First-principles data

Task: estimate the r2SCAN result for Sc₂HfNb₃N₆ (C2/m, #12).
Answer: plasma frequency 4.96 eV, r.m.s. Fermi speed 6.00 ×10⁵ m/s, product of resistivity and mean free path 12.9 ×10⁻¹⁶ Ω m², plasma frequency along the direction where it is lowest 3.29 eV, Drude plasma energy (maximum over directions) 6.17 eV and ρλ along the most favorable axis 9.06 ×10⁻¹⁶ Ω m²

Task: estimate the r2SCAN result for Be₃P₂ (triberyllium diphosphide) (P4₂/nmc, #137).
Answer: ω_max 655 cm^-1, average phonon frequency 375 cm^-1, Debye temp. (from avg. phonon frequency) 720 K, largest phonon band gap 0 cm^-1, zero-point energy (ZPE) 69.8 meV atom⁻¹ and constant-volume specific heat (Cv, 298 K) 1.06 kJ/(kg K)

Task: estimate the r2SCAN result for HfTi2IrAu2Al3 (Amm2).
Answer: Hf 5d contribution to N(E_F) in states per eV per Hf atom 0.72, Ti 3d contribution to N(E_F) in states per eV per Ti atom 1.17, Ir 5d contribution to N(E_F) in states per eV per Ir atom 0.26, Au 5d contribution to N(E_F) in states per eV per Au atom 0.12 and Al 3p contribution to N(E_F) in states per eV per Al atom 0.26

Task: estimate the LDA result for Ba₃SSe₂ (P3̄m1, #164).
Answer: C13 35.06 GPa, C33 68.33 GPa, C44 37.07 GPa, polycrystalline Poisson's ratio ν (Hill average) 0.265, longitudinal wave speed c_L in a polycrystal 4.003 km s⁻¹ and transverse wave speed c_T in a polycrystalline solid 2.262 km s⁻¹

Q: What does r²SCAN+SOC give for Nb₅Mn₄Fe (P4/mmm, #123)?
A: The iron orbital moment m_orb for S ∥ c is 0.031 μ_B.

Q: What does optPBE-vdW give for Mn₂Fe₅Pd (Imm2, #44) (remark: not the ground state)?
A: The magnetization M is 0.43 μB/atom.

Q: What does r2SCAN give for Sr₂MgIr₂ (C2/c, #15)?
A: The magnetic moment on the iridium atom is 0.18 μ_B.

Task: estimate the r2SCAN result for LiSi₂C₂ (R3̄m, #166).
Answer: ΔE_f -0.19 eV per atom

Q: What does r2SCAN give for BaAu₂Ge₂ (P4/nmm, #129)?
A: The V/N is 22.8 Å³ per atom.

Task: estimate the AM05 result for a neutral copper interstitial (Cuᵢ) in Li₂MgGeTe₄ (I4̄, #82) (32-atom supercell, referenced to the pure elements) (remark: doubtful: it includes the strain energy of another functional's geometry).
Answer: defect formation energy 1.19 eV

Task: estimate the HSE06 result for AgNb₃Se₆ (P6₃/mcm, #193).
Answer: largest absolute integrated magnetization in any Nb atomic sphere 0.23 μ_B

Task: estimate the r2SCAN result for SrHfGe₂O₇ (C2, #5) (temp. 600 K).
Answer: single-grain lattice thermal conductivity κ_l (a axis, 100 nm grain) 1.7 W m-1 K-1, intragranular κ_lat along the b axis (grain size 100 nm) 1.2 W m-1 K-1 and phonon thermal conductivity in the c direction inside one 100 nm grain 1.8 W m-1 K-1